Calculated properties

At the r²SCAN+rVV10 level, Y2Bi2O (#12) shows a formation enthalpy of -1.86 eV atom⁻¹.
According to r2SCAN, Hf6CuBi2 (#189) has a reflectance at 450 nm of 45 %, a reflectance at 550 nm of 48 %, a reflectance at 633 nm of 50 % and a reflectance at 650 nm of 51 %.
At the PBEsol level, paramelaconite (Cu4O3) shows a formation enthalpy of -0.50 eV atom⁻¹.
According to HSE12s, A15 Ta3Au (#223) (-0.5% uniaxial strain along [001]) has a D(E) averaged from about 0.2 eV below to about 0.2 eV above E_F of 1.133 states/eV per atom, a total energy per atom referenced to zero strain of 0.511 meV/atom and a uniaxial tensile stress (negative in compression) of -1.896 GPa.
At the HSE06 level, a defect pair of a substitutional germanium impurity at the yttrium site and a substitutional nitrogen impurity at the oxygen site (Ge_{Y}–N_{O}) in cubic yttrium(III) oxide (#206) (remark: some electrons of Ge_Y–N_O(-3) may be the host's own; some electrons of Ge_Y(-3) may be the host's own) shows a pair binding energy (E_F at the CBM, positive means attraction) of -0.26 eV.
At the r2SCAN level, a neutral vacant oxygen site (Va_{O}) in fergusonite lanthanum orthoniobate shows a ΔM_tot per vacancy of 0.00 μ_B.
At the PBEsol level, a substitutional silicon impurity at the tin site (Si_{Sn}) in magnesium hexafluorostannate (MgSnF6) (#148) (1 in 4) shows a substitution energy E_sub of -3.24 eV.
At the r2SCAN level, CsSmSiS4 (#19) shows a powder d_eff of 0.59 pm/V, a largest second-harmonic generation d coefficient for all-parallel polarisations of 0.81 pm/V and a Miller δ of 0.016 pm/V.
At the r²SCAN+rVV10 and r²SCAN level, TlDyTe2 (#166) shows a wavenumber of the most intense infrared band of 106 1/cm, an IR intensity of the most intense mode of 511 km/mol, a sum of IR intensities of 760 km/mol and a highest polar LO phonon frequency of 161 1/cm.
According to r2SCAN, lead zirconium oxide (PbZrO3) (#55) has a distance to the convex hull of 34 meV/atom, a cohesive energy (E_coh) of 6.12 eV atom⁻¹, a ρ of 8.00 g/cc and a DFT+SOC formation energy of -2.648 eV atom⁻¹. When PbZrO3 (Pbam) is measured, the density is 8.3 g/cm³.
According to r2SCAN, the 119Sn Mössbauer spectrum of Sc3Ir4Sn (#166) has a Sn isomer shift relative to CaSnO3 or SnO2 of 1.17 mm/s, a QS(Sn) of -0.09 mm/s, a V_zz(Sn) of 1.14 ×10²¹ V/m² and a quadrupole asymmetry parameter for tin of 0.00.
According to r²SCAN with hybrid band edges, GaN covered by amorphous Ga0.6Y0.4O1.5 (remark: a learned potential made the glass) has a valence-band edge of GaN above that of Ga0.6Y0.4O1.5 of 1.271 eV.
According to HSE06, K3LaF6 (#12) has a calculated width of the largest electronic gap close to E_F of 7.923 eV and a calculated highest occupied to lowest unoccupied eigenvalue gap of 7.923 eV.
At the r²SCAN+rVV10 level, face-centered cubic Au (111) covered by cubic Pd3Sn (111) shows a work of separation (WoS) of 2.68 J m⁻², a shortest interfacial contact distance of 2.84 Å and a work function difference (Pd3Sn minus Au) of -0.492 eV.
According to r²SCAN with HSE06 band edges, Ti on Sr's site in Sr2TiO(PO4)2 (Cc) (site 4a at 0 0.38 0.5) (remark: further charges may be stable) has an emission FWHM at 300 K for hole capture in charge state +1 of 0.73 eV.
According to r2SCAN, vimsite (calcium metaborate dihydrate) has an ω_max of 3710 1/cm, a highest longitudinal-optic mode frequency at the Brillouin zone centre of 3709 1/cm, a centroid of the phonon DOS of 917 1/cm, a Debye temperature from the mean phonon frequency of 1759 K, a max. phononic bandgap width of 2024 1/cm and a zero-point energy correction of 170.5 meV/atom.
According to r2SCAN, Li2Ti3O7 (P21/m) (at 300 K) has a 50% quantile of the κ_L-weighted phonon frequency distribution for a 100 nm grain size of 94 1/cm and a 90% quantile of the κ_L-weighted phonon frequency distribution for a 100 nm grain size of 339 1/cm.
At the AM05 level, barium disulfide (BaS2) (#71) (+3.6% biaxial strain in the (010) plane) shows a lowest Γ-point phonon frequency excluding acoustic modes (imaginary reported as negative) of 95.44 1/cm.
According to r2SCAN, BaNi4P2 (#166) has a L* (CIELAB colour) of 74, a colour parameter a* of 6, a b* coordinate in CIELAB colour space of 9 and a CIELAB chroma C* of 11.
According to HSE06 with spin–orbit coupling, electrons in AgMgVO4 (Pnma) has a Seebeck coefficient S at T = 600 K and doping concentration 1e+18 cm⁻³ of -684 uV/K, a Seebeck coefficient S at T = 600 K and doping concentration 1e+19 cm⁻³ of -487 uV/K, a Seebeck coefficient S at T = 600 K and doping concentration 1e+20 cm⁻³ of -298 uV/K and a Seebeck coefficient S at T = 600 K and doping concentration 1e+21 cm⁻³ of -154 uV/K.
According to r2SCAN, Zn2InSbO6 (#146) has a wavenumber of the most intense infrared band of 412 1/cm, an IR intensity of the most intense mode of 2205 km/mol, a sum of IR intensities of 6679 km/mol and a highest polar LO phonon frequency of 706 1/cm.
At the LDA level, cassiterite (stannic oxide) (-1.2% biaxial strain in the (100) plane) shows a calculated band-gap energy of 1.18 eV. Experimentally, unstrained SnO2 (rutile, P42/mnm) has a band gap of 3.5 eV.
According to LDA (VWN), ScNi4Cu (#216) has a D(E) averaged from about 0.2 eV below to about 0.2 eV above E_F of 1.047 states/eV per atom.
At the HSE06 level, C32H32CuN2O10 (P-1) shows a calculated band-gap energy of 3.00 eV.